First-principles data

With r2SCAN, we obtain for TiIrCu2 [Pnma, No. 62] a V/N of 13 Å³/atom.
Calculations on Si(110) covered by GdSi, with segregated Al with r2SCAN yield an interfacial energy γ of 0.89 J/m^2.
Calculations on MgCd2O3 [Cmc21] with r2SCAN's bands fitted to HSE06's (with spin-orbit coupling) yield an Eg used (HSE06+SOC) of 2.27 eV.
With r2SCAN, we obtain for Pt3AgZn2 [P4/mmm, No. 123] a bulk modulus of 185 GPa.